Calculated properties

Calculations on a substitutional zirconium impurity at the scandium site (ZrSc) in Sc2WO6 (P4_2/mnm) (at the allowed chemical potentials that minimize its formation energy) with r²SCAN with HSE06 band edges (remark: further charges may be stable) yield a formation energy with Fermi level at valence band top (charge +1) of -2.69 eV.
Calculations on a substitutional nitrogen impurity at the oxygen site (NO) in BaPd(SO4)2 (C2/m) (Wyckoff position 8j (0.0, 0.26, 0.31), chemical potential limit giving the lowest defect formation energy) with r²SCAN with HSE06 band edges yield a formation energy with Fermi level at valence band top (charge 0) of 3.28 eV and a formation energy with Fermi level at valence band top (charge -1) of 5.79 eV.
Calculations on interstitial Zn in ZnP2S6 (C2/c) (in the growth that favours it most) with r²SCAN with HSE06 band edges (remark: further charges may be stable) yield a formation energy with Fermi level at valence band top (charge +2) of -0.93 eV, a formation energy with Fermi level at valence band top (charge +1) of 0.79 eV and a formation energy with Fermi level at valence band top (charge 0) of 2.20 eV.
Calculations on a phosphorus interstitial (P_i) in defect zinc-blende Si3P4 (at the allowed chemical potentials that minimize its formation energy) with r²SCAN with HSE06 band edges (remark: further charges may be stable) yield a formation energy with Fermi level at valence band top (charge +5) of 1.23 eV, a formation energy with Fermi level at valence band top (charge +4) of 1.10 eV, a formation energy with Fermi level at valence band top (charge +3) of 1.01 eV, a formation energy with Fermi level at valence band top (charge +2) of 1.59 eV, a formation energy with Fermi level at valence band top (charge +1) of 2.20 eV and a formation energy with Fermi level at valence band top (charge 0) of 3.17 eV.
Calculations on a tin vacancy (VSn) in Pb3SnTe4 (P4/mmm) (at the allowed chemical potentials that minimize its formation energy) with r²SCAN+rVV10 with HSE06 band edges yield a formation energy with Fermi level at valence band top (charge 0) of 0.28 eV, a formation energy with Fermi level at valence band top (charge -1) of 0.28 eV and a formation energy with Fermi level at valence band top (charge -2) of 0.29 eV.
Calculations on aluminum on the yttrium site (AlY) in YAlTeO6 (P-31c) (at the allowed chemical potentials that minimize its formation energy) with r²SCAN with HSE06 band edges (remark: further charges may be stable) yield a formation energy with Fermi level at valence band top (charge +2) of 2.05 eV, a formation energy with Fermi level at valence band top (charge +1) of 1.67 eV and a formation energy with Fermi level at valence band top (charge 0) of 2.90 eV.
Calculations on a substitutional europium impurity at the lithium site (EuLi) in LiBaAs (P-6m2) (at the allowed chemical potentials that minimize its formation energy) with r²SCAN+rVV10 with HSE06 band edges (remark: further charges may be stable) yield a formation energy with Fermi level at valence band top (charge +2) of 0.60 eV, a formation energy with Fermi level at valence band top (charge +1) of 0.42 eV and a formation energy with Fermi level at valence band top (charge 0) of 1.11 eV.
Calculations on zinc on the copper site (ZnCu) in stannite-type CuZn2InSe4 (at the allowed chemical potentials that minimize its formation energy) with r²SCAN with HSE06 band edges yield a formation energy with Fermi level at valence band top (charge +1) of -0.69 eV and a formation energy with Fermi level at valence band top (charge 0) of 0.73 eV.
Calculations on a beryllium vacancy (VBe) in Cd3BeS4 (P-43m) (at the allowed chemical potentials that minimize its formation energy) with r²SCAN with HSE06 band edges (remark: further charges may be stable) yield a formation energy with Fermi level at valence band top (charge +4) of 0.52 eV, a formation energy with Fermi level at valence band top (charge +3) of 0.70 eV, a formation energy with Fermi level at valence band top (charge +2) of 0.79 eV, a formation energy with Fermi level at valence band top (charge 0) of 2.56 eV, a formation energy with Fermi level at valence band top (charge -1) of 3.24 eV and a formation energy with Fermi level at valence band top (charge -2) of 4.49 eV.
Calculations on a bismuth interstitial (Bi_i) in Sr2Bi2O7 (Imma) (Δμ from equilibrium with the host's decomposition products) with r²SCAN with HSE06 band edges (remark: further charges may be stable) yield a formation energy with Fermi level at valence band top (charge +5) of -2.88 eV, a formation energy with Fermi level at valence band top (charge +4) of -2.05 eV, a formation energy with Fermi level at valence band top (charge +3) of -1.05 eV and a formation energy with Fermi level at valence band top (charge +2) of 0.15 eV.
Calculations on a substitutional oxygen impurity at the antimony site (OSb) in In2AlSb3 (I-4m2) (4f position, fractional coordinates 0, 0.5, 0.58, optimal growth conditions for forming this defect) with r²SCAN+rVV10 with HSE06 band edges yield a formation energy with Fermi level at valence band top (charge +1) of 3.04 eV, a formation energy with Fermi level at valence band top (charge 0) of 3.51 eV, a formation energy with Fermi level at valence band top (charge -1) of 3.58 eV, a formation energy with Fermi level at valence band top (charge -2) of 4.71 eV and a formation energy with Fermi level at valence band top (charge -3) of 5.60 eV.
Calculations on fluorine on the oxygen site (FO) in BiB2O4F (P3_2) (Wyck. 3a, frac. coords. 0.15 0.59 0.31, most defect-favoring growth limit) with r²SCAN with HSE06 band edges (remark: further charges may be stable) yield a formation energy with Fermi level at valence band top (charge +1) of -2.82 eV, a formation energy with Fermi level at valence band top (charge 0) of 1.90 eV and a formation energy with Fermi level at valence band top (charge -1) of 5.76 eV.
With r²SCAN with HSE06 band edges, we obtain for Mg on Er's site in TbErAg2Se4 (Cmm2) (in the growth that favours it most) a formation energy with Fermi level at valence band top (charge 0) of 0.73 eV and a formation energy with Fermi level at valence band top (charge -1) of 0.76 eV.
With r²SCAN with HSE06 band edges, we obtain for hydrogen at an interstitial site (H_i) in CaP2O6 (Cc) (at the allowed chemical potentials that minimize its formation energy) a formation energy with Fermi level at valence band top (charge +1) of -2.35 eV and a formation energy with Fermi level at valence band top (charge -1) of 6.59 eV.
With r²SCAN with HSE06 band edges, we obtain for F on S's site in CuNiSbS3 (P212121) (site 4a at 0.21 0.13 0.91, in the growth that favours it most) a formation energy with Fermi level at valence band top (charge +1) of 0.50 eV, a formation energy with Fermi level at valence band top (charge 0) of 1.24 eV and a formation energy with Fermi level at valence band top (charge -1) of 2.42 eV.
With r²SCAN with HSE06 band edges, we obtain for Mg on Y's site in BaY4Si5O17 (P21/m) (site 4f at 0.35 0.66 0.02, in the growth that favours it most) a formation energy with Fermi level at valence band top (charge +1) of 2.12 eV, a formation energy with Fermi level at valence band top (charge 0) of 2.04 eV and a formation energy with Fermi level at valence band top (charge -1) of 3.35 eV.
Calculations on Se vacancy in Mo3Se4S2 (P3m1) (site 1b at 1/3 2/3 0.08, in the growth that favours it most) with r²SCAN+rVV10 with HSE06 band edges (remark: further charges may be stable) yield a formation energy with Fermi level at valence band top (charge 0) of 1.66 eV.
With r²SCAN with HSE06 band edges, we obtain for Mg on Tb's site in TbSF (P4/nmm) (in the growth that favours it most) (remark: further charges may be stable) a formation energy with Fermi level at valence band top (charge 0) of 1.87 eV and a formation energy with Fermi level at valence band top (charge -1) of 2.32 eV.
With r²SCAN with HSE06 band edges, we obtain for a substitutional silicon impurity at the aluminum site (SiAl) in C54 RuAl2 (at the allowed chemical potentials that minimize its formation energy) a formation energy with Fermi level at valence band top (charge +1) of -0.07 eV and a formation energy with Fermi level at valence band top (charge 0) of 0.51 eV.
With r²SCAN+rVV10 with HSE06 band edges, we obtain for O vacancy in ZnAs2O4 (P21/c) (site 4e at 0.5 0.24 0.69, in the growth that favours it most) a formation energy with Fermi level at valence band top (charge +2) of -1.87 eV, a formation energy with Fermi level at valence band top (charge +1) of 0.24 eV, a formation energy with Fermi level at valence band top (charge 0) of 1.99 eV, a formation energy with Fermi level at valence band top (charge -1) of 5.75 eV and a formation energy with Fermi level at valence band top (charge -2) of 9.20 eV.
With r²SCAN with HSE06 band edges, we obtain for an iridium vacancy (VIr) in IrSbAs (P2_1/c) (at the allowed chemical potentials that minimize its formation energy) (remark: further charges may be stable) a formation energy with Fermi level at valence band top (charge 0) of 2.96 eV, a formation energy with Fermi level at valence band top (charge -1) of 3.57 eV and a formation energy with Fermi level at valence band top (charge -2) of 4.54 eV.
Calculations on Mg on In's site in InBr3 (R-3) (in the growth that favours it most) with r²SCAN+rVV10 with HSE06 band edges (remark: further charges may be stable) yield a formation energy with Fermi level at valence band top (charge 0) of 1.56 eV and a formation energy with Fermi level at valence band top (charge -1) of 2.98 eV.
With r²SCAN with HSE06 band edges, we obtain for interstitial H in ZnSb2O6 (P42/mnm) (in the growth that favours it most) a formation energy with Fermi level at valence band top (charge +1) of -1.97 eV and a formation energy with Fermi level at valence band top (charge 0) of 0.77 eV.
With r²SCAN with HSE06 band edges, we obtain for hydrogen at an interstitial site (H_i) in In3GaO6 (R-3) (at the allowed chemical potentials that minimize its formation energy) a formation energy with Fermi level at valence band top (charge +1) of -1.72 eV and a formation energy with Fermi level at valence band top (charge 0) of 1.25 eV.